DFT results

We ran r2SCAN+rVV10 on La3GaN (Pm-3m, #221) and found that its La 5d projected DOS at the Fermi level (states/eV per La atom) is 0.57, its La 4f projected DOS at the Fermi level (states/eV per La atom) is 0.058, its Ga 4s projected DOS at the Fermi level (states/eV per Ga atom) is 0.003, its Ga 4p projected DOS at the Fermi level (states/eV per Ga atom) is 0.23 and its N 2p projected DOS at the Fermi level (states/eV per N atom) is 0.035.
We ran an optimally tuned hybrid with spin-orbit coupling on Mg2Sn2AsP3 (C2, #5) and found that its calculated energy gap is 2.00 eV.
When RbLuO2(0001)/ZnF2(101) is calculated with r2SCAN+rVV10 with HSE06 band edges, the Ev(RbLuO2) - Ev(ZnF2) is 4.89 eV and the Ec(RbLuO2) - Ec(ZnF2) is 3.91 eV.
We ran r²SCAN on Hf3Co2In3 (P-62m, #189) and found that its modulus of the Co atomic spin moment with SO coupling is 1.21 μB.
We ran r2SCAN+rVV10 on Nb(110)/RhF3(10-11) (remark: this method failed a lab check: work of separation) and found that its interfacial work of separation is 4.75 J m-2.
When Cs4PbGe3Br12 (Im-3m, #229) is calculated with r2SCAN+rVV10, the E above hull is 22 meV per atom, the E_coh per atom is 3.09 eV/atom, the calculated density is 4.54 g/cm3 and the heat of formation with spin-orbit effects included is -1.266 eV/atom.
When eulytite-type Bi4Ge3O12 is calculated with r²SCAN, the peak electromechanical coupling k² of the shear thickness mode is 0.0 %, the largest effective transverse piezoelectric coefficient of a clamped film is 0.03 C/m2 and the (e31,f²/ε)_max is 0 GPa.
When stannite Cu2CdSnSe4 (uniaxial strain ∥ [001]: +4.5%, transverse dimensions constant) is calculated with r²SCAN, the average nearest-neighbor distance ⟨dNN⟩ is 2.510 Å, the smallest first-neighbour distance of cadmium is 2.695 Å and the longest Cd–neighbour distance in the first coordination sphere is 2.695 Å.
When Ca2CeThP4 (P2/m, #10) is calculated with r2SCAN+rVV10, the modulus of elasticity in shear is 45.8 GPa, the Young's modulus is 114 GPa, the Poisson's ratio is 0.24, the calculated density is 4.79 g/cm3, the K is 73.0 GPa and the A^U is 0.45.
We ran r²SCAN on ScIn2Al (P4/mmm, #123) and found that its In–In nearest-neighbor distance is 3.08 Å and its nearest-neighbour Sc–Al distance is 3.08 Å.
When Hf6BeSb2 (P-62m) is calculated with r2SCAN+rVV10, the calculated energy gap is 0.00 eV.
When Hg5Sb2Br5 (P-1, #2) is calculated with r2SCAN+rVV10, the Hg 5d PDOS per atom integrated over occupied states is 10, the Hg 5d-band center vs. EF (occupied states) is -6.74 eV, the Sb 5s PDOS per atom integrated over occupied states is 1.9, the Sb 5s-band center vs. EF (occupied states) is -9.35 eV, the Sb 5p PDOS per atom integrated over occupied states is 3.1 and the Sb 5p-band center vs. EF (occupied states) is -3.65 eV.
We ran r2SCAN+rVV10 and r2SCAN on BaAgAuGeS4 (C2) and found that its single-crystal elastic constant C46 is -4.1 GPa.
When PbTa3S6 (P63/mcm, #193) is calculated with r²SCAN, the nearest-neighbour Ta–S distance is 2.47 Å and the nearest-neighbour Pb–S distance is 2.93 Å.
We ran r²SCAN on Sr4RuPd (C2/c, #15) and found that its calculated density is 4.67 g/cm3, its E_hull (compound itself excluded from the hull) is 210 meV per atom, its E_coh per atom is 2.96 eV/atom and its density of states at the Fermi level is 0.55 per eV per atom.
We ran r2SCAN+rVV10 on Bi3AsS6 (P21/m) and found that its E above hull is 71 meV per atom, its E_coh per atom is 3.23 eV/atom, its calculated density is 5.78 g/cm3 and its heat of formation with spin-orbit effects included is -0.218 eV/atom.
We ran GGA-PBEsol on a (11-20)-oriented Sc4RhInGa2 surface (R-3m, #166) (9.5 Å thick film) and found that its surface formation energy is 1.20 J m-2.
We ran r2SCAN+rVV10 on Rb3NiO2 (P42/mnm, #136) and found that its compression modulus is 33 GPa.
We ran r2SCAN with spin–orbit coupling on holes in the valence band of BaAg2SnSe3S (P1, #1) (remark: The undoped crystal's own electrons and holes change the coefficient by 10 μV/K or more up to 10¹⁸ per cm³ at 600 K and up to 10¹⁹ at 900 K, and the second set's often at heavier doping and lower temperature too. Those values hang on the gap, and on giving electrons and holes the same relaxation time. r2SCAN usually makes a gap too narrow. HSE06 gives these bands a gap of 0.98 eV) and found that its thermopower S with 1e+18 carriers/cm³ at 300 K is 382 μV/K, its thermopower S with 1e+19 carriers/cm³ at 300 K is 194 μV/K and its thermopower S with 1e+20 carriers/cm³ at 300 K is 61 μV/K.
We ran r2SCAN with spin–orbit coupling on Ni4Sn (Imma, #74) and found that its anisotropy constant K is 0.15 MJ/m³, its magnetic anisotropy energy (MAE) is 0.014 meV per magnetic atom, its anisotropy field is 1.3 T, its hardness parameter κ is 1.51 and its spin-only magnetisation is 0.28 T.
We ran anisotropic Eliashberg theory in r2SCAN on YAl2Si2 (P-3m1, #164) and found that its Tc (anisotropic Eliashberg, r2SCAN, any SOC correction included) is 0.0 K.
When recoil-free γ-ray resonance absorption by europium-151 in EuHP4O12 (P-1, #2) is calculated with r²SCAN, the chemical isomer shift of europium with respect to EuF3 is 1.6 mm/s.
When Ba3Be2[B4O9(OH)](BO3) (Cm) is calculated with r²SCAN, the electron band mass is 0.70 m_0.
When Ba3PdIn (C2/m, #12) is calculated with r²SCAN, the indium site moment is 0.05 μB.